According to DFT (LDA), PbCdTe2 in Pmc21 has a conventional cell volume (8 atoms) of 295.6 Å³.
According to DFT (r2SCAN), AlF3 (aluminium trifluoride) in P42/mnm has a cell volume V (Z = 4) of 165.1 Å³.
At the HSEsol level, ScRuGa in Cmcm shows a volume of the conventional unit cell (Z = 4) of 194.3 Å³.
At the r²SCAN+rVV10 level, Ag3AsI6 in P-3 shows a unit-cell volume of 711.6 Å³, a number of formula units Z of 2 and a volume per atom of 35.58 Å³.
At the DFT (PBEsol) level, Ni2Pt in P-3m1 shows a cell volume V of 36.86 Å³ and a number of atoms in the cell of 3.
At the DFT (r2SCAN) level, Y2O2Te (yttrium oxytelluride) in Amm2 shows a cell volume of 204.2 Å³ and a number of atoms in the cell of 10.
According to r²SCAN+rVV10, LaWN3 (lanthanum tungsten nitride) in R3c has a unit cell volume (hexagonal axes) of 385.5 Å³ and a number of formula units Z of 6.
According to DFT (r2SCAN), BaSrCa2Sb2 in I4mm has a cell volume of 435.9 Å³, a number of formula units Z of 2 and a volume per atom of 36.32 Å³.